DFT results

Compound  Space group  Functional  Result
Ag3O4P  P-43n  vdW-DF2  conventional cell volume (Z = 2) 241.6 Å³; volume per atom 15.10 Å³
Ag2S4SnTl2  Ibam  r2SCAN+rVV10  conventional cell volume (36 atoms) 885.2 Å³
stannite CuGaS4Zn2  -  r2SCAN+rVV10  conventional cell volume (16 atoms) 301.9 Å³
Mn3S6Tl2  C2/m  r2SCAN  conventional cell volume 479.8 Å³; number of formula units Z 2; volume per atom 21.81 Å³